First-principles data

- MgP4O11 (space group P21/c): r²SCAN elastic stiffness constant C46 -8.1 GPa
- YPdAl2 (space group Cmcm): r²SCAN ΔHf -0.8 eV per atom
- Al2Rh4FeIn (space group P4/mmm): GGA-PBEsol (remark: not the ground state) density of states within about 0.2 eV of the Fermi energy 0.576 states/eV per atom, spin polarization near EF -61.19 %, isotropic shear modulus μ (Hill approximation) 81.04 GPa, VRH Young's modulus 214.8 GPa, second-order elastic constant C11 326.2 GPa, second-order elastic constant C12 121.8 GPa
- Cr3Li3GeO8 (space group R-3m): r²SCAN+U conduction-band effective mass 2.90 m_0
- Mn5Ge3 (space group P63/mcm): r²SCAN net magnetic moment μ 1.9 μ_B/atom [measured: saturation moment per atom 1.56 μB (D8_8, 0 K)]
- CI4 (space group Fdd2): PET-MAD-S 1.6+D3(BJ) (machine-learned potential) ΔHf 0.3 eV per atom
- Fe4Co3, (001) film, about 10 Å thick ({100} on the underlying cubic axes), with Cr for the outermost Fe: MS-B86bl density of states within about 0.2 eV of the Fermi energy 0.684 states/eV per atom, spin polarization near EF 65.06 %, highest spin moment of any atom 2.987 μ_B
- Ga5Co2La (space group Immm), (100) face, film thickness 9.9 Å: SevenNet-l3i5 (machine-learned potential) surface formation energy 1.1 J/m²
- SnMnAu2 (space group P4/mmm): r²SCAN ε1 at 633 nm -16, imaginary relative permittivity (2nk) at 633 nm 26
- junction between KNbO3 and Sr0.5Ca0.5ZrO3, (001) orientation, at the in-plane lattice constant of Sr0.5Ca0.5ZrO3: a dielectric-dependent hybrid + SOC barrier height for holes going from the first layer to the second layer 0.687 eV, theoretical energy gap of the first layer 2.775 eV, theoretical energy gap of the second layer 6.002 eV
- Dy2EuS4 (space group Pnma): r²SCAN modulus of rigidity 34.6 GPa, modulus of elasticity 87.2 GPa, negative ratio of transverse to axial strain 0.26, density 5.99 g/cm^3, incompressibility K 58.4 GPa, universal anisotropy 0.37
- Zr2TaGe2 (space group P4/mbm): r²SCAN ΔHf -0.8 eV per atom
- Ga3In3P5As (space group P3m1): r²SCAN lowest Γ-point phonon frequency excluding acoustic modes (imaginary reported as negative) 35.46 1/cm, orientation-averaged phonon thermal conductivity at 300 K 19.57 W/m·K, κph(300 K) perpendicular to the c axis 22.84 W/m·K, mean κ_lat of the monoisotopic crystal at T = 300 K 19.80 W/m·K
- NpIn2LiBr6 (space group P21/c): r²SCAN+U zz component of the Li electric-field-gradient tensor in its principal axis system 0.012 ×10²¹ V/m², Li-site field-gradient asymmetry parameter 0.93, magnitude of the Li quadrupole coupling constant 0.012 MHz, max. NQR freq. (Li) 0.007 MHz, zz component of the In electric-field-gradient tensor in its principal axis system -1.66 ×10²¹ V/m², In-site field-gradient asymmetry parameter 0.39
- PbSrO2 (space group P21/m): r²SCAN+rVV10 r2SCAN-BTE κl ∥ a at 300 K 3.83 W/m·K, lattice contribution to the thermal conductivity along b at 300 K (Boltzmann transport, r2SCAN meta-GGA) 8.52 W/m·K, lattice thermal conductivity along the c axis at 300 K (BTE, r2SCAN) 1.37 W/m·K, phonon mean free path at 50% cumulative lattice thermal conductivity at 300 K (BTE, r2SCAN) 24.2 nm, τ_4ph⁻¹/τ_tot⁻¹ for heat-carrying modes (r2SCAN-BTE, T = 300 K) 4.6 %, lattice contribution to the thermal conductivity at 300 K, maximized over direction (Boltzmann equation, r2SCAN functional) 8.52 W/m·K
- GaIr2MgBa2 (space group Ibam): r²SCAN Ba 5d PDOS at EF (states/eV/Ba atom) 0.32, Ir 5d PDOS at EF (states/eV/Ir atom) 0.29, Ga 4s PDOS at EF (states/eV/Ga atom) 0.055, Ga 4p PDOS at EF (states/eV/Ga atom) 0.19